DFT results

In in Fm-3m by DFT (LDA) => conventional cell volume 99.39 Å³, number of atoms in the cell 4, volume per atom 24.85 Å³